NaCa2YCl8 (P2/m) was studied in r2SCAN+rVV10, where its size of the Ca NMR quadrupolar coupling CQ equals 0.790 MHz, its position of the highest-frequency peak in the calcium NQR spectrum equals 0.168 MHz, its Vzz at the Y nucleus equals 3.40 ×10²¹ V/m² and its EFG asymmetry (Y) equals 0.60.
Cmcm NbB(010) on Fm-3m ZrN(100) was studied in r2SCAN+rVV10, where its interface separation energy equals 5.61 J/m2, its shortest interfacial contact distance equals 2.21 Å and its contact potential equals 1.85 eV.